Computed values

monoclinic calcium bismuth oxide (CaBi3O6) (#15) by G0W0@r2SCAN → calculated fundamental band gap from G₀W₀ 2.22 eV